monoclinic Ga2Sc4O (P2_1/m) by r²SCAN -> hyperbolic bandwidth 0.00 eV, mean interband ε″ (800–2500 nm) 32
CaY5Al4 (P4/mmm) by r²SCAN -> hyperbolic bandwidth 0.00 eV, mean interband ε″ (800–2500 nm) 37
hexagonal ZnYSi (P-6m2) by r²SCAN -> hyperbolic bandwidth 0.00 eV, mean interband ε″ (800–2500 nm) 7.4
monoclinic Ga2Mg3Sr (C2/m) by r²SCAN -> hyperbolic bandwidth 0.00 eV, mean interband ε″ (800–2500 nm) 33
orthorhombic Pt2Mg4LaSr (Amm2) by r²SCAN -> hyperbolic bandwidth 0.00 eV, mean interband ε″ (800–2500 nm) 39
monoclinic Mo3W4V4 (C2/m) by r²SCAN -> hyperbolic bandwidth 0.00 eV, mean interband ε″ (800–2500 nm) 46
orthorhombic Rh4Ca3P4 (Immm) by r²SCAN -> hyperbolic bandwidth 0.00 eV, mean interband ε″ (800–2500 nm) 34
tetragonal AlCrRu2 (P4/mmm) by r²SCAN -> hyperbolic bandwidth 0.00 eV, mean interband ε″ (800–2500 nm) 37
orthorhombic Al2PuSi2 (Imma) by r²SCAN -> hyperbolic bandwidth 0.00 eV, mean interband ε″ (800–2500 nm) 50
orthorhombic Ga3AuSr (Cmcm) by r²SCAN -> hyperbolic bandwidth 0.00 eV, mean interband ε″ (800–2500 nm) 35
monoclinic BiGa4Ag (C2/m) by r²SCAN -> hyperbolic bandwidth 0.00 eV, mean interband ε″ (800–2500 nm) 74
monoclinic Mo2Nb4Ti3 (C2/m) by r²SCAN -> hyperbolic bandwidth 0.00 eV, mean interband ε″ (800–2500 nm) 66